First-principles data

| Formula | Symmetry | System | Theory | Result |
|---|---|---|---|---|
| Cu6TiNbSe8 | P-42m, no. 111 | - | r2SCAN | bulk modulus 33.4 GPa |
| Nb2C | Pnma, no. 62 | at 600 K | r2SCAN | third-order anharmonic force in classically sampled thermal configurations as a percent of the harmonic force 16; four-phonon scattering as a percentage of all scattering of heat-carrying phonons 17; coherence contribution to lattice thermal conductivity in percent 0.00 |
| Ti2RuCu | P4/mmm, no. 123 | - | r2SCAN | interband part of Im ε(ω) at a photon energy of 3 eV 21; interband part of Im ε(ω) at a photon energy of 5 eV 14 |
| Cu6Au3Ge | P21/m, no. 11 | - | r2SCAN | ΔHf 0.00 eV/atom |
| K3AlGa2O6 | C2/m | - | r2SCAN | lowest Γ-point phonon frequency excluding acoustic modes (imaginary reported as negative) 127.8 1/cm; average high-frequency dielectric constant 3.330; zero-frequency electronic refractive index (directional average) 1.825 |
| C12H22CaO14 | C2, no. 5 | n-type carriers | HSE06 + spin-orbit coupling | thermoelectric power at 600 K and a carrier density of 1e+18 cm⁻³ -725 μV K⁻¹; thermoelectric power at 600 K and a carrier density of 1e+19 cm⁻³ -527 μV K⁻¹; thermoelectric power at 600 K and a carrier density of 1e+20 cm⁻³ -328 μV K⁻¹; thermoelectric power at 600 K and a carrier density of 1e+21 cm⁻³ -130 μV K⁻¹ |
| La5Ru2Ge | I4/mcm | - | r2SCAN | calculated bandgap 0.00 eV |
| CaCoPt4AuSn | P4/mmm, no. 123 | - | r2SCAN | volumetric mass density 14.78 g/cm3; cohesive energy Ec 4.97 eV/atom; DOS(EF) 0.44 per eV per atom |